Computed values

r²SCAN+rVV10 gives ThNb2Ge2C in P4/mmm a highest nuclear quadrupole resonance frequency of ⁹³Nb of 23.53 MHz. r2SCAN predicts that Cu2Sc (110) in I4/mmm has a γ_surf of 1.41 J/m^2. PBEsol predicts that AlMgCa in Imma has a calculated density of 2.12 g/cm³ and a density of states at the Fermi level of 0.59 per eV per atom. PBEsol, quasi-harmonic to first order predicts that PrThB4C4 in P4/m has a direction-averaged linear CTE at 300 K from PBEsol of 5.0 ppm/K, a linear thermal expansivity α averaged from 300 K to 1000 K using the PBEsol functional of 6.4 ppm/K and a GGA-PBEsol mean Grüneisen coefficient at 300 K of 1.18. HSE06 gives TaNa3S4 in P-42_1c a theoretical smallest direct band-gap energy Eg,dir of 3.15 eV. HSE06 predicts that Nb2O5 in C2 has a net magnetic moment μ of 0.00 μB/atom. r2SCAN gives hexagonal HfB2 (uniaxial [0001] strain of -1.6%) a resistivity ρ at 300 K of 4.8 uOhm cm. In the lab, unstrained HfB2 (P6/mmm) shows a resistivity of 10 μΩ cm. PBE predicts that TiTaC2 in P4/mmm has a volume per atom of 10.8 A^3/atom. PBEsol predicts that Cd2SrP2 in P-3m1 has a lowest zone-center optical phonon frequency (negative if imaginary) of 71.95 cm^-1, a κl,avg (300 K) of 4.121 W m-1 K-1, a lattice thermal conductivity perpendicular to the c axis at 300 K of 4.582 W m-1 K-1, a phonon thermal conductivity along the c-axis at 300 K of 3.199 W m-1 K-1 and an orientation-averaged phonon thermal conductivity at 300 K for isotopically pure material of 4.225 W m-1 K-1. r2SCAN predicts that CsCl-type AlRh (at 4.5 GPa) has a resistivity ρ at 300 K of 3.9 uOhm cm. HSE06, on the structure from r²SCAN gives Na2KB3O6 in C2/c an ε∞ (HSE06) of 2.30. linear response in r²SCAN predicts that Al2DyLa5 in P2_1/m has an electron-phonon coupling parameter λel-ph of 0.93.